Simulation summary

Crystal  Space group  Functional  Result
RuFeNiMgO$_{6}$  R3  DFT-HSE06  unit cell volume (hexagonal axes) 306.0 Å³; number of formula units Z 3
Pt$_{2}$La$_{2}$SbP  P3m1  DFT-r2SCAN  unit cell volume 141.3 Å³; number of atoms in the cell 6
MgMnCu4Zn2  P4/mmm  DFT-r2SCAN  unit cell volume 105.6 Å³; number of atoms in the cell 8
kyawthuite (BiSbO$_{4}$)  C2/c  r2SCAN+rVV10  unit cell volume (Z = 4) 310.3 Å³
Cu$_{2}$USr$_{2}$S$_{5}$  C2/m  DFT-PBEsol  unit cell volume (Z = 2) 412.9 Å³
Hf$_{2}$Si$_{2}$PI  P4mm  DFT-r2SCAN  unit cell volume 120.6 Å³; number of formula units Z 1
Pt$_{2}$IrMo$_{3}$Si$_{3}$  P3m1  DFT-PBE  unit cell volume 153.1 Å³; number of atoms in the cell 9
Ti3InO  Cmmm  DFT (LDA)  unit cell volume (Z = 4) 288.4 Å³
YCsS$_{4}$  P4/nbm  r2SCAN+rVV10  unit cell volume 302.8 Å³; number of atoms in the cell 12; volume per atom 25.23 Å³
Ti$_{2}$HfSr$_{3}$O$_{9}$  P4/mmm  SevenNet-l3i5 (machine-learned potential)  unit cell volume (15 atoms) 194.6 Å³; volume per atom 12.97 Å³
La2Ag3Ga  Cm  DFT-HSE06  unit cell volume (Z = 2) 292.4 Å³
CsCaBr3  P63/mmc  DFT (LDA)  unit cell volume 338.2 Å³; number of atoms in the cell 10
CaFe2WSb(PO4)6  P1  r2SCAN+U  unit cell volume (Z = 1) 451.2 Å³
ZnSrAsF  P4/nmm  DFT (LDA)  unit cell volume (8 atoms) 143.2 Å³
TaFeF$_{6}$  Fm-3m  r2SCAN+rVV10  unit cell volume (32 atoms) 513.0 Å³; volume per atom 16.03 Å³
TiVH4  I41/amd  DFT-r2SCAN  unit cell volume (24 atoms) 163.2 Å³